DFT results

ordered Cd₀.₄Zn₀.₆In₀.₂Ga₀.₈AsS (Pm) / TASK / calculated energy band gap 1.49 eV
ordered W₀.₇₅Mo₀.₂₅ (P4/nmm), at the lattice parameters of Ta₃Mo / hybrid DFT (HSE06) / calculated energy band gap 0.00 eV
tin(IV) selenite (P2₁/c) / GW (G₀W₀@r2SCAN) / calculated energy band gap 5.97 eV
Rb3ClI2 (P-3m1), on the lattice of Cs3ClI2 / r2SCANh / calculated energy band gap 4.64 eV
IrFe3Ru5 (Imm2) / DFT (r2SCAN) / calculated energy band gap 0.00 eV
Al3B3As4Sb2 (P3m1), -1.5% biaxial strain in the (0001) plane / hybrid DFT (HSE06) / calculated energy band gap 0.00 eV
ZnInGaTe₄ (I-4) / DD-r2SCANH with spin-orbit coupling / calculated energy band gap 1.69 eV
BiZrO₄ (P-1) / r2SCANh / calculated energy band gap 2.27 eV
CsZnRuF₆ (Imma) / DFT (r2SCAN) / calculated energy band gap 0.82 eV
Tl₄Ta₂S₁₁ (P-1) / hybrid DFT (HSE06) / calculated energy band gap 2.14 eV
C10H12N4O4 (P21) / hybrid DFT (HSE06) / calculated energy band gap 4.76 eV
ordered Ga₀.₅Al₀.₅P₀.₅As₀.₅ (Pmm2), -1% equibiaxial strain in (001) / sX-LDA / calculated energy band gap 1.46 eV